DFT results

compound; symmetry; system; theory; median speed (heat carriers along the worst direction) [km/s]; median lifetime (heat carriers along the worst direction) [ps]
orthorhombic Yb(SeO₃)Cl; Pnma; at 300 K; DFT (r2SCAN); 1.6; 6.4